Computed values

Na2SnZrSeS3 (Pm, #6)
functional: SevenNet-l3i5 (machine-learned potential)
volume of the unit cell: 190.4 Å³
number of atoms in the cell: 8

Fr3CuAg2Sb2 (C2/m, #12)
functional: PET-MAD-S 1.6 (machine-learned potential)
unit cell volume (16 atoms): 607.3 Å³

VMo (Imma)
functional: DFT-PBEsol
unit cell volume (8 atoms): 112.5 Å³

Li7Fe9O16 (P-1, #2)
functional: r²SCAN+U
unit-cell volume: 297.0 Å³
number of atoms in the cell: 32
volume per atom: 9.280 Å³

Pt4Ge (P-1, #2)
functional: DFT-PBEsol
unit-cell volume: 150.8 Å³
number of formula units Z: 2

MgIrNi2C (P4/mmm, #123)
functional: DFT-r2SCAN
cell volume V: 58.86 Å³
number of atoms in the cell: 5

Li3Sb (P4/mmm)
functional: DFT-PBEsol
unit-cell volume (Z = 1): 71.63 Å³
volume per atom: 17.91 Å³

SnSi3O8 (C2/m, #12)
functional: rigid-ion Morse (force field)
unit cell volume: 220.1 Å³
number of formula units Z: 2
volume per atom: 9.169 Å³

BST 50/50 (BaSrTi2O6) (Pm, #6)
functional: rigid-ion Morse (force field)
remark: doubtful
volume of the unit cell: 124.5 Å³
number of atoms in the cell: 10

Ti3W2Al (P4/mmm)
functional: DFT-r2SCAN
unit-cell volume: 96.37 Å³
number of atoms in the cell: 6

Sn3W2O9 (P6_3/m, #176)
functional: DFT-r2SCAN
cell volume V: 474.0 Å³
number of formula units Z: 2
volume per atom: 16.93 Å³

CsFeBr4 (P4/mmm)
functional: DFT-r2SCAN
volume of the unit cell: 216.9 Å³
number of atoms in the cell: 6
volume per atom: 36.14 Å³

CsCl-type ruthenium monosilicide (Pm-3m, #221)
functional: DFT (LDA)
cell volume: 24.23 Å³
number of formula units Z: 1

Sb2AsNF (C2/m, #12)
functional: DFT-PBE
cell volume: 437.2 Å³
number of atoms in the cell: 20
volume per atom: 21.86 Å³

MgBeSi2P4 (I-4, #82)
functional: DFT-HSE06
volume of the unit cell (16 atoms): 298.9 Å³

Ni2Cu3Au3 (P2/m, #10)
functional: DFT-r2SCAN
conventional cell volume (Z = 1): 108.3 Å³

InScAl2O6 (P2_1/c, #14)
functional: MACE-MPA-0 (machine-learned potential)
conventional cell volume: 224.3 Å³
number of formula units Z: 2

Cd2HgS3 (I-4m2, #119)
functional: DFT-PBEsol
cell volume (12 atoms): 300.5 Å³

Rh2NiIn4 (I4/mmm, #139)
functional: r²SCAN+rVV10
unit cell volume: 249.7 Å³
number of atoms in the cell: 14

Cu2InGaSe4 (I-42m, #121)
functional: DFT-PBEsol
conventional cell volume: 363.5 Å³
number of formula units Z: 2

YSc5N6 (C2/m, #12)
functional: DFT-r2SCAN
unit cell volume (24 atoms): 286.6 Å³

K2TiWN4 (I-4)
functional: DFT-HSE06
cell volume V: 278.7 Å³
number of atoms in the cell: 16
volume per atom: 17.42 Å³

Pb7Se6Te (C2/m)
functional: DFT-r2SCAN
unit cell volume (28 atoms): 847.1 Å³

K3AuGe4 (Pmmn, #59)
functional: DFT (LDA)
volume of the unit cell: 448.0 Å³
number of atoms in the cell: 16

BiScSe3 (Pnma, #62)
functional: rev-vdW-DF2
unit cell volume (20 atoms): 531.4 Å³

TaTi2Fe3As3 (Amm2, #38)
functional: PET-OMat-S (machine-learned potential)
unit cell volume: 247.5 Å³
number of formula units Z: 2

Be3Bi2P4 (C2/c, #15)
functional: r²SCAN+rVV10
conventional cell volume (72 atoms): 1431 Å³

Eu2IrPtSn4 (Amm2, #38)
functional: DFT-r2SCAN
volume of the conventional unit cell: 378.9 Å³
number of atoms in the cell: 16
volume per atom: 23.68 Å³

Nb2CN (P-6m2)
functional: DFT-PBEsol
unit-cell volume: 85.62 Å³
number of formula units Z: 2
volume per atom: 10.70 Å³

Zr5Ta3C8 (R-3m, #166)
functional: DFT-PBE
cell volume V (hexagonal axes): 588.5 Å³
number of formula units Z: 3

Sn2WS2 (P-6m2, #187)
functional: vdW-DF-cx
cell volume V: 111.5 Å³
number of atoms in the cell: 5

Ba2CuO4 (I4/mmm, #139)
functional: r²SCAN+D3(BJ)-ATM
unit cell volume: 205.7 Å³
number of atoms in the cell: 14